DFT results

Crystal, Symmetry, System, Functional, Remark, Result
Cu₃VTe₃S, "R3m, rhombohedral", Pm replacing Cu, r2SCAN with HSE06 band edges, further charges may be stable, number of unpaired electrons outside 4f shells in charge state +2 0.00; number of unpaired electrons outside 4f shells in charge state +1 1
2H-WTe₂, -, Tm replacing W, r2SCAN+rVV10 with HSE06 band edges, further charges may be stable, number of unpaired electrons outside 4f shells in charge state +1 0.00; number of unpaired electrons outside 4f shells in charge state 0 1; number of unpaired electrons outside 4f shells in charge state -1 2
holmium tantalum oxide HoTaO₄, "C2/c, monoclinic", antisite Ta on the Ho sublattice, r2SCAN with HSE06 band edges, further charges may be stable, number of unpaired electrons outside 4f shells in charge state +2 0.00; number of unpaired electrons outside 4f shells in charge state +1 1; number of unpaired electrons outside 4f shells in charge state -1 1; number of unpaired electrons outside 4f shells in charge state -2 2; number of unpaired electrons outside 4f shells in charge state -4 0.00
scheelite-type CaMoO₄, "I4₁/a, tetragonal", Tb replacing Ca, r2SCAN with HSE06 band edges, further charges may be stable, number of unpaired electrons outside 4f shells in charge state +1 0.00; number of unpaired electrons outside 4f shells in charge state 0 1
Tb₃CuSiSe₇, "P6₃, hexagonal", missing Tb atom, r2SCAN with HSE06 band edges, further charges may be stable, number of unpaired electrons outside 4f shells in charge state +1 0.00; number of unpaired electrons outside 4f shells in charge state -1 0.00; number of unpaired electrons outside 4f shells in charge state -2 1; number of unpaired electrons outside 4f shells in charge state -3 0.00